Mg3Zn2Se5 in C2/m was studied in MACE-MPA-0 (machine-learned potential), where its unit cell volume equals 404.3 Å³ and its number of formula units Z equals 2.
rock-salt CdO was studied in PBE+D3, where its unit cell volume (Z = 4) equals 108.6 Å³.
Within EAM (force field), Ni3Pt2 in #139 is found to have a volume of the conventional unit cell of 121.4 Å³ and a number of atoms in the cell of 10.
Within HSE06, Ba2PbTe3 in #164 is found to have a unit cell volume (Z = 1) of 243.2 Å³ and a volume per atom of 40.54 Å³.
N4SiSnZn2 in #31 was studied in r2SCAN, where its volume of the conventional unit cell equals 188.1 Å³ and its number of formula units Z equals 2.
Within r2SCAN, B3CoTi in #63 is found to have a unit cell volume (20 atoms) of 163.2 Å³.
elpasolite AgCl6Cs2Sb was studied in r2SCAN, where its unit cell volume (40 atoms) equals 1223 Å³.
Within r2SCAN, AlB2-type B2Ta in #191 is found to have a cell volume V of 27.33 Å³, a number of formula units Z of 1 and a volume per atom of 9.110 Å³.
CaCr6Sn in #51 was studied in r2SCAN, where its unit cell volume (16 atoms) equals 277.8 Å³ and its volume per atom equals 17.36 Å³.
Ca3WO6 in P21/c was studied in r2SCAN, where its volume of the unit cell (20 atoms) equals 259.2 Å³ and its volume per atom equals 12.96 Å³.
Within PET-OMat-S (machine-learned potential), Cu4MnSe2Te2 in #5 is found to have a volume of the unit cell of 389.6 Å³ and a number of atoms in the cell of 18.
Within PBEsol, AgAlSe2 in #43 is found to have a cell volume V (Z = 8) of 770.5 Å³ and a volume per atom of 24.08 Å³.
Within PET-OMAD-S (machine-learned potential), Cs2PdS2 in #71 is found to have a unit cell volume (10 atoms) of 279.0 Å³ and a volume per atom of 27.90 Å³.
Within r2SCAN+rVV10, OsTaTe4 in #31 is found to have a volume of the conventional unit cell (Z = 4) of 626.9 Å³ and a volume per atom of 26.12 Å³.
Cu2Ge4Pd2Sr3 in #71 was studied in r2SCAN, where its volume of the conventional unit cell (Z = 2) equals 474.3 Å³ and its volume per atom equals 21.56 Å³.
Within MACE-MPA-0 (machine-learned potential), AlGaP2 in #160 is found to have a conventional cell volume (hexagonal axes) of 250.0 Å³ and a number of formula units Z of 3.